First-principles data

| Compound | Symmetry | Method | Remark | Result |
|---|---|---|---|---|
| HfZrCN | R3m | DFT (PBEsol) | - | unit-cell volume (hexagonal axes) 144.6 Å³; number of formula units Z 3 |
| In<sub>3</sub>BAs<sub>3</sub>Sb | Pm | HSE06 hybrid DFT | - | unit-cell volume (Z = 1) 207.3 Å³ |
| MgScAuPt | P4mm | PET-MAD-S 1.6 (machine-learned potential) | - | unit-cell volume (4 atoms) 71.23 Å³; volume per atom 17.81 Å³ |
| Rb<sub>2</sub>NiP<sub>2</sub> | Cmcm | DFT (PBE) | - | unit-cell volume 555.8 Å³; number of atoms in the cell 20 |
| Nb<sub>3</sub>MoS<sub>5</sub>Se<sub>3</sub> | P3m1 | HSE06+D3(BJ) | - | unit-cell volume 224.1 Å³; number of atoms in the cell 12 |
| Al2SnAs2 | P3 | r2SCAN+rVV10 | - | unit-cell volume 1528 Å³; number of formula units Z 12; volume per atom 25.46 Å³ |
| Mn<sub>3</sub>Al<sub>5</sub> | P4/mmm | r2SCAN meta-GGA | - | unit-cell volume (Z = 1) 114.0 Å³; volume per atom 14.25 Å³ |
| Ti8C3N2 | C2/m | r2SCAN meta-GGA | - | unit-cell volume (Z = 2) 312.8 Å³ |
| NaBaP<sub>3</sub>O<sub>9</sub> | P2<sub>1</sub>2<sub>1</sub>2<sub>1</sub> | SCAN | - | unit-cell volume (56 atoms) 779.5 Å³ |
| Hf<sub>3</sub>Mo<sub>2</sub>ReGe<sub>3</sub> | Amm2 | r2SCAN meta-GGA | - | unit-cell volume (18 atoms) 302.9 Å³ |
| Nb<sub>2</sub>TiWO<sub>8</sub> | Cm | r2SCAN meta-GGA | - | unit-cell volume (Z = 2) 303.8 Å³ |
| DySnO | P4/nmm | HSE12s | not the ground state | unit-cell volume 122.3 Å³; number of atoms in the cell 6; volume per atom 20.38 Å³ |
| ZrGeO<sub>4</sub> | P2/c | rigid-ion Morse (force field) | - | unit-cell volume 146.5 Å³; number of formula units Z 2 |
| PbZrO<sub>3</sub> | Pnma | DFT (PBEsol) | - | unit-cell volume (Z = 4) 278.2 Å³ |
| B1 NaCl | - | DFT-LDA | - | unit-cell volume (Z = 4) 163.0 Å³ |
| ScRe6Ge6 | P6/mmm | DFT-LDA | - | unit-cell volume 202.9 Å³; number of formula units Z 1 |
| SnBiAs<sub>2</sub> | R3m | r2SCAN+rVV10 | - | unit-cell volume (hexagonal axes) 320.4 Å³; number of formula units Z 3 |
| GeNb<sub>2</sub>Mo<sub>4</sub>S<sub>12</sub> | Pnnm | r2SCAN meta-GGA | - | unit-cell volume 744.4 Å³; number of formula units Z 2; volume per atom 19.59 Å³ |
| ScInN<sub>2</sub> | R3m | DFT (PBE) | - | unit-cell volume (hexagonal axes, 12 atoms) 182.7 Å³ |
| Na | Im-3m | revPBE | - | unit-cell volume 76.66 Å³; number of atoms in the cell 2; volume per atom 38.33 Å³ |
| Pt3Al | Cmmm | DFT-LDA | - | unit-cell volume 115.5 Å³; number of atoms in the cell 8 |
| GaB<sub>4</sub>As<sub>3</sub>PSb | P1 | DFT (PBEsol) | - | unit-cell volume (Z = 1) 154.3 Å³ |
| Ta<sub>2</sub>PdSb<sub>3</sub> | P-4m2 | vdW-DF2 | - | unit-cell volume (6 atoms) 136.4 Å³ |
| CaPtCd<sub>2</sub> | Pnma | r2SCAN meta-GGA | - | unit-cell volume 358.2 Å³; number of formula units Z 4 |
| 3R-MoTe<sub>2</sub> | - | optB86b-vdW | - | unit-cell volume (hexagonal axes, Z = 3) 229.4 Å³ |
| MgSe | Cm | optB88-vdW | - | unit-cell volume 318.3 Å³; number of atoms in the cell 12; volume per atom 26.53 Å³ |
| BaSr<sub>2</sub>Ti<sub>3</sub>O<sub>9</sub> | Cmmm | rigid-ion Morse (force field) | - | unit-cell volume (Z = 2) 369.7 Å³; volume per atom 12.32 Å³ |
| antifluorite Rb<sub>2</sub>O | - | r2SCAN meta-GGA | - | unit-cell volume (Z = 4) 307.4 Å³ |
| CsPo | P6<sub>3</sub>/mmc | PBEsol+D3 | - | unit-cell volume 209.7 Å³; number of formula units Z 2 |
| Li8SnO6 | P63cm | DFT-LDA | - | unit-cell volume (30 atoms) 280.4 Å³ |
| In3AlN4 | P3m1 | DFT (PBEsol) | - | unit-cell volume 113.7 Å³; number of formula units Z 1 |
| Ti<sub>4</sub>CoAu | P4/mmm | DFT (PBEsol) | - | unit-cell volume (Z = 1) 90.84 Å³; volume per atom 15.14 Å³ |